Simulation summary

An excess electron self-trapped as a small polaron in orthorhombic ZnSn₂O₅ (Cmcm, #63) was studied in r²SCAN (remark: no self-trapped carrier was found), where its E_trap equals 0.00 eV.
Within r²SCAN, a self-trapped hole in AgBiF4 (P4/mmm) is found to have an E_trap of 1.46 eV, a trap level above the valence band edge of 3.02 eV, a structural distortion energy ΔE_dist of 1.56 eV and an activation energy for hopping of 0.41 eV.
A self-localized hole in orthorhombic silver metagermanate (P2₁2₁2₁, #19) was studied in r²SCAN, where its E_trap equals 0.04 eV, its trap level above the valence band edge equals 0.46 eV, its structural distortion energy ΔE_dist equals 0.42 eV and its activation energy for hopping equals 0.04 eV.
An excess electron self-trapped as a small polaron in orthorhombic perovskite barium metatitanate was studied in r²SCAN (remark: By its imaginary polar vibration the perfect crystal would distort at 0 K, and these numbers are for the undistorted form), where its E_trap equals 0.12 eV, its level position below the CBM equals 0.89 eV and its structural distortion energy ΔE_dist equals 0.77 eV.
Within r²SCAN, a self-localized hole in tetragonal TiSnO₄ (I4₁md, #109) is found to have an E_trap of 0.21 eV, a trap level above the valence band edge of 1.16 eV, a structural distortion energy ΔE_dist of 0.95 eV and an activation energy for hopping of 0.15 eV.
Within r²SCAN, a self-localized hole in cubic Pb₂SmAl₃O₈ (Pn3̄m, #224) (remark: The perfect crystal gains by a distortion that a defect or a carrier set off in another calculation, so it is probably unstable at 0 K, and these numbers are for the undistorted form) is found to have an E_trap of 0.58 eV, a trap level above the valence band edge of 1.56 eV, a structural distortion energy ΔE_dist of 0.98 eV and an activation energy for hopping of 0.22 eV.
Within r²SCAN, a self-trapped hole in Cu2Ga2SeS3 (C2) (remark: no self-trapped carrier was found) is found to have an E_trap of 0.00 eV.
A self-localized hole in triclinic Hf₂ON₂ (P1, #1) was studied in r²SCAN, where its E_trap equals 0.25 eV, its trap level above the valence band edge equals 0.69 eV and its structural distortion energy ΔE_dist equals 0.44 eV.
A self-localized hole in monoclinic tricalcium tellurate (P2₁/c, #14) was studied in r²SCAN, where its E_trap equals 0.73 eV, its trap level above the valence band edge equals 1.93 eV, its structural distortion energy ΔE_dist equals 1.20 eV and its activation energy for hopping equals 0.34 eV.
Within r²SCAN, an excess electron self-trapped as a small polaron in yavapaiite-type BaGe(PO₄)₂ (C2/m, #12) is found to have an E_trap of 1.20 eV, a level position below the CBM of 3.15 eV, a structural distortion energy ΔE_dist of 1.95 eV and an activation energy for hopping of 0.68 eV.
Within r²SCAN, a self-localized hole in monoclinic Cu₂HgSiTe₂S₂ (C2, #5) (remark: no self-trapped carrier was found) is found to have an E_trap of 0.00 eV.
A self-localized hole in antifluorite magnesium methanide was studied in r²SCAN (remark: no self-trapped carrier was found), where its E_trap equals 0.00 eV.
An excess electron self-trapped as a small polaron in α-phosphorus(V) nitride (C2/c, #15) was studied in r²SCAN, where its E_trap equals 0.84 eV, its level position below the CBM equals 2.92 eV, its structural distortion energy ΔE_dist equals 2.08 eV and its activation energy for hopping equals 0.70 eV.
Within r2SCAN+rVV10, a self-trapped hole in HgCdTe2 (Pmn21) (remark: no self-trapped carrier was found) is found to have an E_trap of 0.00 eV.
Within r²SCAN, a self-localized hole in monoclinic strontium metaniobate is found to have an E_trap of 0.84 eV, a trap level above the valence band edge of 2.17 eV, a structural distortion energy ΔE_dist of 1.33 eV and an activation energy for hopping of 0.43 eV.